Computed values

DFT-PBEsol run on orthorhombic AlTi [#63] finished: cell volume (Z = 4) = 128.8 Å³
DFT-r2SCAN run on Ba2MgC6O6N6 [R-3] finished: cell volume (hexagonal axes, 63 atoms) = 717.6 Å³, volume per atom = 11.39 Å³
DFT-PBEsol run on orthorhombic ordered Zr0.5Ti0.5Si [#25] finished: cell volume (16 atoms) = 253.6 Å³, volume per atom = 15.85 Å³
r2SCAN+rVV10 run on orthorhombic TbCsSiS4 [#19] finished: cell volume (28 atoms) = 740.3 Å³
r2SCAN+D3(BJ) run on orthorhombic V2NbTaO10 [#38] finished: cell volume = 427.6 Å³, number of formula units Z = 2, volume per atom = 15.27 Å³
PET-OMat-S+D3(BJ) (machine-learned potential) run on tetragonal Cd4S2TeSe [#121] finished: cell volume = 452.3 Å³, number of formula units Z = 2, volume per atom = 28.27 Å³
DFT-PBE run on tetragonal Al4CuRu [#97] finished: cell volume (12 atoms) = 186.1 Å³
DFT-PBEsol run on hexagonal ZnAl3 [#194] finished: cell volume = 127.9 Å³, number of atoms in the cell = 8
DFT-r2SCAN run on LaIr2Ge2 [I4/mmm] finished: cell volume (Z = 2) = 187.3 Å³
DFT-PBEsol run on monoclinic Al3Cu3Ag2 [#12] finished: cell volume = 225.9 Å³, number of atoms in the cell = 16
MACE-MPA-0 (machine-learned potential) run on β-Sn3N4 [P63/m] finished: cell volume = 239.0 Å³, number of atoms in the cell = 14, volume per atom = 17.07 Å³
BEEF-vdW run on hercynite (Al2FeO4) finished: cell volume = 557.8 Å³, number of formula units Z = 8
DFT-r2SCAN run on Co7Pd [Fm-3m] finished: cell volume (32 atoms) = 366.7 Å³
DFT-PBEsol run on tetragonal GaCuBe2S4 [#121] finished: cell volume (16 atoms) = 258.1 Å³
SevenNet-0 (machine-learned potential) run on GaSn3C3N [Pm] finished: cell volume (Z = 1) = 123.0 Å³
r2SCAN+rVV10 run on monoclinic SnTb5Te5 [#8] finished: cell volume = 699.2 Å³, number of formula units Z = 2
DFT-PBEsol run on trigonal Sn2CuNi [#164] finished: cell volume = 69.74 Å³, number of atoms in the cell = 4
MACE-MPA-0 (machine-learned potential) run on CuGaTi2O6 [R3] finished: cell volume (hexagonal axes, 30 atoms) = 316.7 Å³
WC run on Au finished: cell volume = 69.04 Å³, number of atoms in the cell = 4
DFT-r2SCAN run on Li2SiS3 [Cc] finished: cell volume = 467.0 Å³, number of atoms in the cell = 24
DFT-PBE run on matlockite-type BaFI finished: cell volume = 180.8 Å³, number of atoms in the cell = 6
r2SCAN+rVV10 run on orthorhombic BiCu [#51] finished: cell volume = 173.7 Å³, number of atoms in the cell = 8
DFT-r2SCAN run on orthorhombic Sn2Gd [#63] finished: cell volume (Z = 4) = 321.6 Å³
PET-MAD-S 1.6 (machine-learned potential) run on WS3 [P6/mmm] finished: cell volume = 325.1 Å³, number of atoms in the cell = 12, volume per atom = 27.09 Å³